Calculated properties

According to r2SCAN, Ca3NdNi4 (space group Pm) has a crystal density of 4.76 g/cm3, an energy above the lowest-energy combination of other phases of 41 meV/atom and a DOS(E_F) of 0.61 per eV per atom.

According to r2SCAN+D4, BrMoSe3Ta (space group P3m1) has a crystal density of 7.04 g/cm3 and an energy above the lowest-energy combination of other phases of 57 meV/atom.

According to r2SCAN, Cs2LiBiF6 (space group Fm-3m) has a crystal density of 5.60 g/cm3, an energy above the lowest-energy combination of other phases of 32 meV/atom and a cohesive energy (E_coh) of 3.89 eV per atom.

According to r2SCAN, BH4KO4 (space group I41/a) has a crystal density of 2.06 g/cm3 and a cohesive energy (E_coh) of 4.42 eV per atom.

According to r2SCAN, kagome Fe3Sn2 has a crystal density of 8.21 g/cm3, an energy above the lowest-energy combination of other phases of 70 meV/atom, a cohesive energy (E_coh) of 4.03 eV per atom and a DOS(E_F) of 0.53 per eV per atom.

At the PBE level, OPdTi3 (space group Pm-3m) shows a crystal density of 6.39 g/cm3, an energy above the lowest-energy combination of other phases of 14 meV/atom, a cohesive energy (E_coh) of 5.84 eV per atom and a DOS(E_F) of 1.02 per eV per atom.

According to r2SCAN+rVV10, AlF3H3K2Li (space group R3m) has a crystal density of 2.43 g/cm3, an energy above the lowest-energy combination of other phases of 12 meV/atom and a cohesive energy (E_coh) of 3.64 eV per atom.

According to r2SCAN, Li3O8V5 (space group R-3m) has a crystal density of 4.70 g/cm3, a cohesive energy (E_coh) of 5.67 eV per atom and a DOS(E_F) of 0.43 per eV per atom.

According to r2SCAN+rVV10, ZrNI (space group I-4m2) has a crystal density of 5.31 g/cm3, an energy above the lowest-energy combination of other phases of 64 meV/atom and a cohesive energy (E_coh) of 5.68 eV per atom. Measurements on ZrNI (FeOCl type, Pmmn) find a density of 5.31 g/cm³ (X-ray density, X-ray powder diffraction).

At the r2SCAN level, cubic cesium strontium chloride shows a crystal density of 2.981 g/cm3, a mean NN distance of 3.069 Å, a unit-cell parameter a of 5.668 Å and a mean distance d_avg of the 6 nearest atoms from the Sr site of 2.834 Å.

According to r2SCAN, Li2SrRu2O7 (space group I4/mmm) has a crystal density of 5.28 g/cm3, an energy above the lowest-energy combination of other phases of 41 meV/atom and a cohesive energy (E_coh) of 4.90 eV per atom.

At the r2SCAN level, AuFe2Mn (space group P4mm) shows a crystal density of 10.71 g/cm3, an energy above the lowest-energy combination of other phases of 159 meV/atom, a cohesive energy (E_coh) of 4.01 eV per atom and a DOS(E_F) of 0.49 per eV per atom.

At the r2SCAN level, La2C2Te (space group C2/m) shows a crystal density of 6.01 g/cm3, an energy above the lowest-energy combination of other phases of -74 meV/atom and a DOS(E_F) of 0.38 per eV per atom.

At the r2SCAN+U level, AlCs2NiO4 (space group I-4) shows a crystal density of 4.98 g/cm3 and an energy above the lowest-energy combination of other phases of 89 meV/atom.

According to PBE, CsLaTe2 (space group P63/mmc) has a crystal density of 4.97 g/cm3 and a cohesive energy (E_coh) of 3.95 eV per atom.

According to r2SCAN+rVV10, rock-salt cesium iodide has a crystal density of 3.82 g/cm3, an energy above the lowest-energy combination of other phases of 41 meV/atom and a cohesive energy (E_coh) of 2.88 eV per atom. In the lab, CsI (CsCl type, Pm-3m) shows a density of 4.51 g/cm³. In the lab, CsI (Pm-3m) shows a cohesive energy of 124.7 kcal/mol, or 2.704 eV per atom.

At the PBEsol level, SnTi2 (space group P63/mmc) shows a crystal density of 6.71 g/cm3 and a DOS(E_F) of 0.32 per eV per atom.

According to PBEsol, BLuSe3 (space group R-3c) has a crystal density of 5.931 g/cm3, a mean NN distance of 2.116 Å, a unit-cell parameter a of 6.397 Å, a cell length c of 20.03 Å and an average Se-site bond length (first coordination sphere) of 1.948 Å.

At the r2SCAN+rVV10 level, BeK2Na2P2 (space group R-3m) shows a crystal density of 1.68 g/cm3, an energy above the lowest-energy combination of other phases of 33 meV/atom and a cohesive energy (E_coh) of 2.64 eV per atom.

At the r2SCAN+rVV10 level, Ag2CaPo4Sn (space group I-42m) shows a crystal density of 6.55 g/cm3, an energy above the lowest-energy combination of other phases of 171 meV/atom and a cohesive energy (E_coh) of 3.00 eV per atom.

According to r2SCAN, BNi3Sc (space group Pm-3m) has a crystal density of 6.59 g/cm3, a cohesive energy (E_coh) of 5.24 eV per atom and a DOS(E_F) of 0.726 per eV per atom.

According to r2SCAN+rVV10, Br2CY2 (space group R-3m) has a crystal density of 4.92 g/cm3, an energy above the lowest-energy combination of other phases of -38 meV/atom and a cohesive energy (E_coh) of 5.43 eV per atom.

According to r2SCAN, KNbTe2 (space group P21/m) has a crystal density of 5.60 g/cm3, an energy above the lowest-energy combination of other phases of 77 meV/atom, a cohesive energy (E_coh) of 3.73 eV per atom and a DOS(E_F) of 0.30 per eV per atom.

According to r2SCAN, Be9O10Sr (space group R3) has a crystal density of 3.17 g/cm3, an energy above the lowest-energy combination of other phases of 101 meV/atom and a cohesive energy (E_coh) of 6.10 eV per atom.

According to r2SCAN, potassium tin iodide (space group Pnma) has a crystal density of 4.29 g/cm3, an energy above the lowest-energy combination of other phases of 0 meV/atom and a cohesive energy (E_coh) of 2.58 eV per atom.

At the r2SCAN level, LaPbSbTh (space group P4/nmm) shows a crystal density of 8.40 g/cm3, an energy above the lowest-energy combination of other phases of 4 meV/atom, a cohesive energy (E_coh) of 4.82 eV per atom and a DOS(E_F) of 0.18 per eV per atom.

At the PBE level, BST50 (space group R-3m) (2/2 superlattice) shows a crystal density of 5.473 g/cm3, a mean NN distance of 2.149 Å, a unit-cell parameter a of 5.637 Å, a cell length c of 27.56 Å, an average distance from Ba to its 12 nearest neighbors of 2.834 Å and an average distance from Sr to its 12 nearest neighbors of 2.800 Å.

At the r2SCAN level, RaB3O5Cl (space group P-421m) shows a crystal density of 4.29 g/cm3, an energy above the lowest-energy combination of other phases of 86 meV/atom and a cohesive energy (E_coh) of 6.21 eV per atom.

According to r2SCAN, Fe4HgSb12 (space group Im-3) has a crystal density of 7.89 g/cm3, an energy above the lowest-energy combination of other phases of 54 meV/atom, a cohesive energy (E_coh) of 2.87 eV per atom and a DOS(E_F) of 0.25 per eV per atom.

At the r2SCAN level, AlNaS2 (space group P43212) shows a crystal density of 2.13 g/cm3, an energy above the lowest-energy combination of other phases of 23 meV/atom and a cohesive energy (E_coh) of 4.04 eV per atom.

At the r2SCAN level, CaMgSi (space group Pnma) shows a crystal density of 2.25 g/cm3, an energy above the lowest-energy combination of other phases of -80 meV/atom and a cohesive energy (E_coh) of 3.33 eV per atom.

At the r2SCAN level, SbScZr2 (space group P42/mmc) shows a crystal density of 6.53 g/cm3, an energy above the lowest-energy combination of other phases of 144 meV/atom, a cohesive energy (E_coh) of 4.97 eV per atom and a DOS(E_F) of 0.95 per eV per atom.